With r2SCAN+rVV10, we obtain for KAu₄Ga₄ [No. 137] a density ρ of 10.06 g/cm³, an energy of cohesion of 3.38 eV per atom and a Fermi-level density of states of 0.36 per eV per atom. With HSE06+D3, we obtain for NO₂ [No. 2] (at 2 GPa) a min. optical phonon freq. at Γ (imag. as negative) of 87.57 cm⁻¹. Calculations on Ce₁₁Ni₄In₉ [No. 65] with r2SCAN yield a formation energy from the elements of -0.5 eV per atom. Calculations on EuGe₃I₈ [No. 156] with r2SCAN+rVV10 yield a Eu spin moment magnitude (with SOC) of 6.88 Bohr magnetons and a net spin moment with SOC of 6.98 μB per formula unit. With r2SCAN + SOC, we obtain for n-type carriers in Hf₂N₂S [No. 71] a max. power factor/τ (T = 300 K) of 17 ×10¹⁰ W/(m K² s), a max. power factor/τ (T = 600 K) of 49 ×10¹⁰ W/(m K² s) and a max. power factor/τ (T = 900 K) of 80 ×10¹⁰ W/(m K² s). Calculations on Fe₂C [No. 58] with r2SCAN yield a percent change in lattice parameter a per 1% change in volume of 0.36, a Δb/b (%) per 1% ΔV/V of 0.32 and a % change in c per 1% change in cell volume of 0.32. With r2SCAN, we obtain for ErTm₅N₆ [No. 12] a formation energy from the elements of -2.1 eV per atom. With GFN1-xTB (tight binding), we obtain for BN [No. 216] (+0.75% shear, axes [110] and [001]) an E(ε) − E(0) of 0.443 meV atom⁻¹ and a shear stress τ of 3.249 GPa. Calculations on La₂Pd₃Sn₄Ge [No. 115] with r2SCAN yield a principal EFG component V_zz at the La site of -4.44 ×10²¹ V/m², an asymmetry parameter of the electric field gradient at La of 0.47, a magnitude of e²qQ/h at the La site of 22.1 MHz, a highest pure quadrupole resonance frequency of lanthanum of 4.63 MHz, a principal EFG component V_zz at the Ge site of -11.4 ×10²¹ V/m² and an asymmetry parameter of the electric field gradient at Ge of 0.00. Calculations on Zn2Hg2SSe3 [P3m1] with LDA+SOC yield a min. optical phonon freq. at Γ (imag. as negative) of 24.52 cm⁻¹. With HISS, we obtain for WRu₃Al₂ [No. 123] (-1% (100) biaxial strain) a min. optical phonon freq. at Γ (imag. as negative) of 116.9 cm⁻¹. With r2SCAN+rVV10, we obtain for Na₃BaSr₂Sb₃ [No. 38] a phonon contribution to the Helmholtz free energy (T = 50 K) of 20 meV atom⁻¹, a phonon contribution to the Helmholtz free energy (T = 100 K) of 14 meV atom⁻¹, a phonon contribution to the Helmholtz free energy (T = 200 K) of -13 meV atom⁻¹, a phonon contribution to the Helmholtz free energy (T = 298 K) of -52 meV atom⁻¹, a phonon contribution to the Helmholtz free energy (T = 600 K) of -215 meV atom⁻¹ and a phonon contribution to the Helmholtz free energy (T = 1000 K) of -491 meV atom⁻¹. Calculations on a Cl_O center in gamma-LiBO₂ with HSE06 yield a (1+/1-) level relative to the valence band maximum of 6.85 eV and a (1+/1-) level's depth below the conduction band minimum of 2.36 eV. Calculations on Ba2SrMn2O8 [R-3m] (+1.5% biaxial strain in the (0001) plane, other dimensions held) with HSE06 yield a min. optical phonon freq. at Γ (imag. as negative) of -48.38 cm⁻¹. With MACE-MPA-0 (machine-learned potential), we obtain for BeMgCd₂Te₂Se₂ [No. 35] a formation energy from the elements of -0.6 eV per atom. With r2SCAN+rVV10 with HSE06 band edges, we obtain for interstitial Pb in beta-PbO [Pbcm] (in the growth that favours it most) (remark: further charges may be stable) an E_form at the VBM (q = +4) of -1.42 eV, an E_form at the VBM (q = +3) of -0.94 eV, an E_form at the VBM (q = +2) of -0.35 eV, an E_form at the VBM (q = +1) of 1.71 eV and an E_form at the VBM (q = 0) of 3.85 eV.